Simulation summary

* RbLiZnCl4 in I-4: r2SCANh unit-cell volume (Z = 2) 401.5 Å³, volume per atom 28.68 Å³